Simulation summary

ferroelectric RDP (RbH2PO4) by r²SCAN (remark: signs depend on the cell's orientation) => e15 0.00 C/m², e24 0.01 C/m², e31 0.10 C/m², e32 0.08 C/m², e33 -0.05 C/m²
Ca2Pd4Zn5 [Fmmm] by r²SCAN => Ca-3d N(EF) per eV per Ca atom 0.35, Pd-4d N(EF) per eV per Pd atom 0.11, Zn-3d N(EF) per eV per Zn atom 0.008
LaMoO4 [I41/a] by r2SCAN+U (remark: without LO-TO splitting) => ω_max(Γ) 814 cm^-1
Ba2BiSbO6 [R-3] by r²SCAN => me* (∥ ab) 0.38 m_0, electron effective mass along the c axis 0.36 m_0
BaAg2SiS3Se [Cm] by r²SCAN => a-axis length 8.162 Å, b-axis length 9.602 Å, c 6.309 Å, calculated density 4.837 g/cm3, average distance from each atom to its closest neighbor 2.401 Å, ∠(a, c) of the conventional cell 129.4 degrees
NaCaB5O9 [P21/c] by r²SCAN => Ca quadrupolar coupling constant CQ (absolute value) 3.42 MHz, maximum calcium nuclear quadrupole resonance (NQR) frequency 0.729 MHz
GaN/AlGaN (37.5% Al) heterojunction on a (10−10) Al0.375Ga0.625N substrate by HSE06 + SOC => barrier height for electrons going from the first layer to the second layer 0.372 eV, calculated Eg(first layer) 3.35 eV, calculated Eg(second layer) 4.04 eV
C4H6AgN3 [I-42d], hydrogen-site vacancy, site 16e at 0.06 0.62 0.63, in equilibrium with the phases into which the crystal would decompose by r2SCAN+rVV10 with HSE06 band edges => formation energy at the VBM for charge state +1 1.17 eV, formation energy at the VBM for charge state 0 1.26 eV, formation energy at the VBM for charge state -1 4.01 eV
Na2Mg2AsP [P4mm], at 300 K by r²SCAN => lattice thermal conductivity 1.9 W/m-K, isotopically pure lattice thermal conductivity 2.0 W/m-K, κ_lat (grain size 100 nm) 1.5 W/m-K, lattice component of thermal diffusivity 1.1 mm²/s, CV/V 1.74 MJ/(m³ K), heat-capacity-weighted anharmonic linewidth-to-frequency ratio in percent 5.4
GaAlPSb [P3m1] by LDA => K0 66 GPa
Hf3Ti2Zn3 [Immm] by r²SCAN => average net Bader charge per Hf atom 0.75 e, average net Bader charge per Ti atom 0.64 e, average net Bader charge per Zn atom -1.18 e
TlNpPuO6 [C2/m] by r2SCAN+U => ΔEf -2.55 eV atom⁻¹
AgCu3Cr8Se16 [R3m] by r²SCAN (remark: metallic, and in good metals electrons carry most of the heat) => bulk-to-shear modulus ratio 2.95, speed of sound (longitudinal) 4.43 km s⁻¹, speed of sound (transverse waves) 2.14 km s⁻¹, average elastic wave velocity vm 2.41 km s⁻¹, Debye temperature 262 K, glass limit of κ_lat 0.65 W/m-K
ZrFeCoGe2 [I-4m2] by r²SCAN (remark: metallic, and in good metals electrons carry most of the heat) => bulk-to-shear modulus ratio 2.65, speed of sound (longitudinal) 5.34 km s⁻¹, speed of sound (transverse waves) 2.68 km s⁻¹, average elastic wave velocity vm 3.00 km s⁻¹, Debye temperature 362 K, glass limit of κ_lat 0.97 W/m-K
glassy ZnO-Al2O3 (molar ratio 88.3:11.7) by r2SCAN+rVV10 (remark: a learned potential made the glass) => Cahill–Pohl κ_min at 300 K 1.0 W/m-K, glass-limit thermal conductivity from Cahill's formula for T ≫ ΘD 1.2 W/m-K, longitudinal speed of sound 5.50 km s⁻¹, S-wave velocity 2.72 km s⁻¹
Nb3Ru3Pd2 [Pmmm] by r²SCAN => G-modulus 102 GPa, Young's modulus of elasticity 269 GPa, Poisson's ratio 0.31, calculated density 10.8 g/cm3, bulk modulus B 238 GPa, universal anisotropy 0.40